Simulation summary

HSE06+SOC gives n-type conduction in monoclinic CsAg<sub>3</sub>S<sub>2</sub> (C2/m) a maximum power factor per unit relaxation time (PF/τ) at room temperature of 2.1 ×10¹⁰ W/(m K² s), a maximum power factor per unit relaxation time (PF/τ) at 600 K of 5.6 ×10¹⁰ W/(m K² s) and a maximum power factor per unit relaxation time (PF/τ) at 900 K of 9.9 ×10¹⁰ W/(m K² s).